DFT results

Ni$_{2}$Gd$_{2}$O$_{7}$ (Fd-3m, #227) / HSE06, on the structure from r²SCAN / electronic permittivity in HSE06 9.15
SnAlF$_{5}$ (P2$_{1}$/c, #14) / HSE06, on the structure from r²SCAN / electronic permittivity in HSE06 2.50